Calculated properties

| Crystal | Symmetry | Functional | Result |
|---|---|---|---|
| Ca2RhZn3 | R-3m, #166 | r²SCAN | cell volume V (hexagonal axes, 18 atoms) 334.3 Å³ |
| Cu4SnPb7 | P-43m, #215 | PET-OMat-S (machine-learned potential) | unit cell volume (12 atoms) 306.5 Å³; volume per atom 25.54 Å³ |